First-principles data

r²SCAN predicts that (H3O)3Cd3(HCl)3I6ClF2 [Cm] has a total spin moment of 0.00 μB per formula unit.

GGA-PBE gives CrCuSeTe [#156] a magnetic moment per formula unit of 3.03 μB.

r²SCAN predicts that La$_2$Cr$_2$As$_2$O$_3$ [#139] has a total spin moment of 0.00 μB/formula unit.

r²SCAN predicts that Ca$_2$TiSe$_4$ [#55] has a net moment per formula unit of 0.00 μB.

r2SCAN+rVV10 predicts that PtNi$_2$ [#63] has a net moment of 1.99 μB/formula unit.

r2SCAN+rVV10 predicts that Mn$_2$InTiTe$_5$ [#6] has a net moment of 0.00 μB/formula unit.

r²SCAN gives Co$_3$Ir [#12] a magnetic moment of 6.13 μB per formula unit.

GGA-PBE predicts that La$_2$TiVS$_6$ [#225] (remark: another spin order may be lower) has a magnetic moment per formula unit of 1.59 μB.

r²SCAN gives MnFe$_2$ [#164] (remark: another spin order may be lower) a total magnetic moment per formula unit of 5.71 μB.

r2SCAN+U gives NiB$_4$O$_7$ [#179] a total spin moment per formula unit of 0.00 μB.

GGA-PBE predicts that MnGa2 [P4/mmm] has a magnetic moment of 0.00 μB per formula unit.

HSE06 predicts that Ge3P5 [C2/m] has a net moment per formula unit of 0.00 μB.

r2SCAN+U gives Bi$_2$FeO$_2$F$_4$ [#64] a total magnetic moment of 0.00 μB per formula unit.

HSE06 gives Mn2Bi [P4/nmm] (remark: not the ground state) a net moment of 8.88 μB/formula unit.

r²SCAN gives beta-Mg2P2O7 [C2/m] a net magnetic moment per f.u. of 0.00 μB.

r²SCAN gives CoZn$_2$Si [#136] a total magnetic moment per formula unit of 0.00 μB.

r²SCAN gives Sc10Tl3Sb3 [P-62m] (remark: the magnetic order is undecided) a net moment of 1.37 μB/formula unit.

LDA predicts that MnIr$_3$Al$_2$ [#164] (remark: other calculations of this phase find no net moment) has a total spin moment per formula unit of 4.00 μB.

GGA-PBE gives hexagonal CrSi$_2$ a magnetic moment of 0.00 μB per formula unit.

r2SCAN+rVV10 predicts that Be$_3$Mn$_4$Si$_3$O$_{12}$S [#218] (remark: in its own antiferromagnetic order) has a net moment of 0.00 μB/formula unit.

r²SCAN gives CaYb(CN2)Br2 [Cm] a total magnetic moment of 0.00 μB per formula unit.

r²SCAN gives TlCu$_2$Se$_2$ [#139] a magnetic moment of 0.00 μB/formula unit.

r²SCAN predicts that FeCo$_5$Rh$_2$ [#38] has a total magnetic moment of 13.93 μB/formula unit.

r²SCAN gives EuPt$_2$Si$_2$ [#139] a net magnetic moment per f.u. of 0.00 μB.